Computed values

| Crystal | Symmetry | System | Method | Result | observed |
|---|---|---|---|---|---|
| HfCu2In | Fm-3m | - | PBEsol | lowest optical phonon frequency at Γ (imaginary shown as negative) 141.3 cm-1; orientation-averaged linear thermal expansion coefficient αL(300 K) 12.02 ppm/K; heat-capacity-weighted average of the mode Grüneisen parameters at 300 K 1.947; constant-pressure heat capacity at 300 K 99.20 J/(mol K); standard entropy at 298.15 K 155.44 J/(mol K) | - |
| O2 Rb1 Tl1 | No. 166 | - | PET-OMAD-S (machine-learned potential) | standard entropy at 298.15 K 126.84 J/(mol K) | - |
| IrCuAl2 | P4/mmm | - | PBEsol | lowest optical phonon frequency at Γ (imaginary shown as negative) 122.8 cm-1; orientation-averaged linear thermal expansion coefficient αL(300 K) 11.78 ppm/K; heat-capacity-weighted average of the mode Grüneisen parameters at 300 K 2.218; constant-pressure heat capacity at 300 K 93.20 J/(mol K); standard entropy at 298.15 K 116.80 J/(mol K) | - |
| Ag1 Al3 | No. 123 | - | PBEsol | lowest optical phonon frequency at Γ (imaginary shown as negative) 76.69 cm-1; orientation-averaged linear thermal expansion coefficient αL(300 K) 18.98 ppm/K; α⊥c(300 K) 19.82 ppm/K; linear expansion coefficient α∥c at 300 K 17.30 ppm/K; heat-capacity-weighted average of the mode Grüneisen parameters at 300 K 2.207; constant-pressure heat capacity at 300 K 97.40 J/(mol K) | - |
| Na1 Te1 Tl1 | No. 129 | - | r2SCAN+rVV10, quasi-harmonic to first order, at constant pressure, with the electrons' part, if any | heat capacity at constant pressure at 300 K (r2SCAN) 76.5 J/(mol K) | - |
| antifluorite Rb2O | Fm-3m | - | PBEsol | lowest optical phonon frequency at Γ (imaginary shown as negative) 106.4 cm-1; orientation-averaged linear thermal expansion coefficient αL(300 K) 38.89 ppm/K; heat-capacity-weighted average of the mode Grüneisen parameters at 300 K 1.977; constant-pressure heat capacity at 300 K 77.19 J/(mol K); standard entropy at 298.15 K 128.25 J/(mol K) | heat capacity = 74 J/(mol K) (298.15 K) |
| FeSi-type MnSi | - | double counting: fixed, kelvin: 600 | PBEsol+DMFT at 600 K with a fixed double counting, paramagnetic | Eg (DMFT, paramagnetic) 0.0 eV; DMFT mass enhancement 2.0; Sommerfeld constant per formula unit calculated within DMFT 12.8 mJ/(mol K²); largest long-lived local moment of the paramagnet along a single axis from dynamical mean-field theory 0.8 μ_B; largest single-axis instantaneous local moment from dynamical mean-field theory 2.04 μ_B | MnSi (P213): band gap = 0 eV (a metal, no gap), Sommerfeld coefficient = 38 mJ/(mol K²) (early sample of moderate quality, heat capacity) |
| N1 Ta1 | No. 109 | - | PBEsol, harmonic | top-to-bottom frequency ratio of the lowest-lying gap in the PBEsol phonon spectrum (1 when there is no gap) 1.83; zero-point vibrational energy calculated with PBEsol 70.4 meV atom⁻¹; S_vib (298 K, PBEsol) 34.6 J/(mol K) | N1 Ta1 (phase not stated): standard entropy = 42.7 J/(mol K) (298 K) |
| Al4 Pd3 Ru1 | No. 229 | - | a learned potential, quasi-harmonic to first order, at constant pressure, on a structure that the potential relaxed and DFT didn't | Cp at 300 K (MLIP) 185.6 J/(mol K) | - |
| Pb2 Sm1 Tl1 | No. 123 | element: Sm | a learned potential, harmonic, at constant volume, on a structure that the potential relaxed and DFT didn't | harmonic phonon heat capacity at 298 K calculated with a machine-learned potential 98.8 J/(mol K) | - |
| Al2 Ga1 N3 | No. 139 | - | PET-OMAD-S (machine-learned potential) | lowest optical phonon frequency at Γ (imaginary shown as negative) 202.2 cm-1; orientation-averaged linear thermal expansion coefficient αL(300 K) 8.976 ppm/K; α⊥c(300 K) 8.124 ppm/K; linear expansion coefficient α∥c at 300 K 10.68 ppm/K; heat-capacity-weighted average of the mode Grüneisen parameters at 300 K 2.015; constant-pressure heat capacity at 300 K 107.76 J/(mol K) | - |
| Al1 O5 Pm1 Sr2 | No. 99 | - | PBEsol, quasi-harmonic to first order, at constant pressure | PBEsol specific heat at constant pressure at 300 K 185.4 J/(mol K) | - |